DFT results

BaMg2BiSb [P3m1, No. 156]
functional: r2SCAN and r2SCAN+rVV10
largest linear electro-optic coefficient: 0.59 pm/V
maximum n³r: 17.5 pm/V
largest n³r divided by the dielectric constant along the field: 1.08 pm/V

Cd4TeSe2S [I-42m]
functional: r2SCAN and r2SCAN+rVV10
largest linear electro-optic coefficient: 4.62 pm/V
maximum n³r: 77.9 pm/V
largest n³r divided by the dielectric constant along the field: 7.79 pm/V

SrLaSbTe [R3m]
functional: r2SCAN and r2SCAN+rVV10
largest linear electro-optic coefficient: 2.24 pm/V
maximum n³r: 60.0 pm/V
largest n³r divided by the dielectric constant along the field: 3.82 pm/V

YInSeS [P-6m2]
functional: r2SCAN and r2SCAN+rVV10
largest linear electro-optic coefficient: 1.04 pm/V
maximum n³r: 22.7 pm/V
largest n³r divided by the dielectric constant along the field: 0.91 pm/V